DFT results

formula & space group & case & theory & result \\
\hline
C7H6N4Zn & C2/c & - & r²SCAN+rVV10 & hole mass (at 6° from the normal to the bc plane) 2.9 m_e; hole mass (at 6° from c) 10 m_e; hole mass (along b) 21 m_e \\
YFeB14 & Imma & - & r2SCAN meta-GGA & plasma frequency 1.72 eV; rms Fermi velocity 3.24 ×10⁵ m/s; resistivity times mean free path 57.6 ×10⁻¹⁶ Ω m²; lowest plasma frequency 1.31 eV; highest plasma frequency 2.18 eV; resistivity times mean free path along best axis 35.6 ×10⁻¹⁶ Ω m² \\
Al5As2PSe3 & Pmm2 & at a temperature of 300 K & r2SCAN meta-GGA & frequency below which heat is carried (50%) 56 cm-1; frequency below which heat is carried (90%) 134 cm-1 \\
Cs2NaAlBr3F3 & Fmm2 & - & r2SCAN meta-GGA & energy of formation -2.59 eV/atom \\